compound & case & functional & strain normal to the (110) plane [%] \\
\hline
rutile SnO$_2$ & +2.4% biaxial strain in the (110) plane & r²SCAN & -0.885 \\